Calculated properties

With PBEsol+DMFT, we obtain for trigonal Ta2VWN4 [P3m1] (-3.6% biaxial strain in the (0001) plane, other dimensions held) an electronic heat capacity coefficient of 4.488 mJ/(mol K²).
Calculations on cubic Ni7Zn [Fm-3m] with PBEsol+DMFT yield an electronic heat capacity coefficient of 106.32 mJ/(mol K²).
With PBEsol+DMFT, we obtain for cubic Hf2MoAu [Fm-3m] an electronic heat capacity coefficient of 8.000 mJ/(mol K²).
With PBEsol+DMFT, we obtain for cubic CuVO3 [Im-3] (-0.8% biaxial strain in the (111) plane) an electronic heat capacity coefficient of 25.920 mJ/(mol K²).